When a (110)-oriented orthorhombic Al₆As₄S₃ surface [Cmc2₁, no. 36] is calculated with r2SCAN+rVV10, the surface ionization potential (IP) is 6.11 eV.